{"formula": "rhombohedral BaPdAlIn", "sg": "R3m, no. 160", "xc": "DFT-r2SCAN", "lowest optical phonon at the zone centre (negative if imaginary) [cm⁻¹]": 69.50}
{"formula": "triclinic TiAl3", "sg": "P-1, no. 2", "xc": "DFT-PBEsol", "volume [Å³ per atom]": 16}